Calculated properties

## Ni7As2Te in I4/mmm
r2SCAN results
field gradient Vzz (As): 3.80 ×10²¹ V/m²
field gradient's asymmetry (As): 0.00
quadrupole coupling size (As): 28.6 MHz
highest NQR line (As): 14.3 MHz
field gradient Vzz (Te): -0.84 ×10²¹ V/m²
field gradient's asymmetry (Te): 0.00

## Ac₂NI₂Cl in Ibam, at 600 K
r²SCAN+rVV10 results
frequency below which heat is carried in 100 nm grains (50%): 50 cm-1
frequency below which heat is carried in 100 nm grains (90%): 381 cm-1

## titanite-type CaGe₂O₅ in C2/c, Cl substitutional on O, site 8f at 0.19 0.44 0.93, in the growth that favours it most
r²SCAN with HSE06 band edges results
remark: further charges may be stable
formation energy with Fermi level at valence band top (charge -1): 6.95 eV

## Pd₈Se in I4/mmm
r²SCAN+rVV10 results
width of the hyperbolic range of photon energy: 0.00 eV
chroma C*: 4
lightness L*: 87
redness a*: 0.00
yellowness b*: 4
least plasma energy over polarisations: 3.85 eV

## Rh₃Lu in Pm3̄m
r2SCAN results
nearest neighbours (Lu–Rh): 2.81 Å

## MoHoO₄F in P2₁/c
r2SCAN results
remark: 4f levels left out
energy above hull: 0.0 meV/atom
density: 5.94 g/cm³

## Al₃Y₁₂O₅ in Ia3̄d
r2SCAN results
formation energy: -1.65 eV per atom

## PdCoCaGe₂ in I4̄m2
r2SCAN results
volume: 17.6 Å³ per atom